Computed values

Q: What does DFT-PBEsol give for n = 2 Ruddlesden–Popper Ti2Sr3O7?
A: The volume of the unit cell is 305.3 Å³ and the number of atoms in the cell is 24.

Q: What does rVV10 give for LaMo2Si2C (P4/mmm)?
A: The volume of the unit cell (6 atoms) is 100.5 Å³.